Within r²SCAN, Sm3Os [Pnma, #62] is found to have a bare conduction-electron plasma energy Ep of 2.05 eV, a minimum principal-axis bare plasma energy ħω_p,min of 1.94 eV, a lowest plasmon excitation energy of 12.88 eV, an absorptance averaged over the solar spectrum in the opaque limit of 42 %, a light transmittance τv of a 10 nm layer of 20 % and a bandwidth of hyperbolic dispersion of 0.00 eV.
Within r²SCAN, NiAu5Zn4 [P4/mmm] is found to have a bare conduction-electron plasma energy Ep of 7.60 eV, a minimum principal-axis bare plasma energy ħω_p,min of 7.21 eV, a −Re(ε)/Im(ε) at a wavelength of 633 nm of 1.3, an absorptance averaged over the solar spectrum in the opaque limit of 22 %, a light transmittance τv of a 10 nm layer of 32 % and a bandwidth of hyperbolic dispersion of 0.00 eV.
Ba5InI4 [I4/m, #87] was studied in r²SCAN+rVV10, where its bare conduction-electron plasma energy Ep equals 1.83 eV, its minimum principal-axis bare plasma energy ħω_p,min equals 1.67 eV, its lowest plasmon excitation energy equals 10.03 eV, its absorptance averaged over the solar spectrum in the opaque limit equals 66 %, its light transmittance τv of a 10 nm layer equals 63 % and its bandwidth of hyperbolic dispersion equals 0.00 eV.
HfZr3C2Se2 [P3m1, #156] was studied in r²SCAN, where its bare conduction-electron plasma energy Ep equals 3.00 eV, its minimum principal-axis bare plasma energy ħω_p,min equals 2.30 eV, its lowest plasmon excitation energy equals 20.55 eV, its −Re(ε)/Im(ε) at a wavelength of 633 nm equals 0.12, its absorptance averaged over the solar spectrum in the opaque limit equals 49 % and its light transmittance τv of a 10 nm layer equals 43 %.
Within r²SCAN, Mg3Ag2Ga9 [Immm, #71] is found to have a bare conduction-electron plasma energy Ep of 5.10 eV, a minimum principal-axis bare plasma energy ħω_p,min of 4.52 eV, a lowest plasmon excitation energy of 13.67 eV, a −Re(ε)/Im(ε) at a wavelength of 633 nm of 0.50, an absorptance averaged over the solar spectrum in the opaque limit of 27 % and a light transmittance τv of a 10 nm layer of 10 %.
Within r²SCAN, Fe3Al2Si4 [Cmcm] is found to have a bare conduction-electron plasma energy Ep of 3.20 eV, a minimum principal-axis bare plasma energy ħω_p,min of 1.05 eV, a lowest plasmon excitation energy of 21.20 eV, an absorptance averaged over the solar spectrum in the opaque limit of 55 %, a light transmittance τv of a 10 nm layer of 29 % and a bandwidth of hyperbolic dispersion of 0.71 eV.
La2RhIrGa4 [Amm2, #38] was studied in r²SCAN, where its bare conduction-electron plasma energy Ep equals 3.74 eV, its minimum principal-axis bare plasma energy ħω_p,min equals 3.47 eV, its lowest plasmon excitation energy equals 13.80 eV, its −Re(ε)/Im(ε) at a wavelength of 633 nm equals 0.05, its absorptance averaged over the solar spectrum in the opaque limit equals 43 % and its light transmittance τv of a 10 nm layer equals 25 %.
Within r²SCAN, CaNiAl3 [Pnma, #62] is found to have a bare conduction-electron plasma energy Ep of 3.62 eV, a minimum principal-axis bare plasma energy ħω_p,min of 2.81 eV, a lowest plasmon excitation energy of 14.37 eV, a −Re(ε)/Im(ε) at a wavelength of 633 nm of 0.05, an absorptance averaged over the solar spectrum in the opaque limit of 40 % and a light transmittance τv of a 10 nm layer of 25 %.